DFT results

With r²SCAN+U+rVV10, we obtain for FeBrF3 (P21) a volume of the unit cell of 166.1 Å³ and a number of formula units Z of 2.

Calculations on loellingite As2Fe with DFT-LDA yield a volume of the unit cell of 86.68 Å³ and a number of atoms in the cell of 6.

Calculations on B8Nb3Zr (P6/mmm) with DFT (PBE) yield a volume of the unit cell of 114.1 Å³ and a number of atoms in the cell of 12.

Calculations on Y4Rh2Co2BC (I4/mmm) with SevenNet-l3i5 (machine-learned potential) yield a volume of the unit cell (20 atoms) of 362.8 Å³.

With r2SCAN meta-GGA, we obtain for O7Ti2Y2 (P21) a volume of the unit cell of 514.4 Å³, a number of atoms in the cell of 44 and a volume per atom of 11.69 Å³.

Calculations on Au2RuTe3 (Cm) with r²SCAN+rVV10 yield a volume of the unit cell (Z = 26) of 3533 Å³.

Calculations on ordered CsCl0.6Br0.4 (Cmmm) with vdW-DF-cx yield a volume of the unit cell of 709.8 Å³, a number of atoms in the cell of 20 and a volume per atom of 35.49 Å³.

Calculations on HfO4W (Cmmm) with DFT (PBEsol) yield a volume of the unit cell (12 atoms) of 142.2 Å³ and a volume per atom of 11.85 Å³.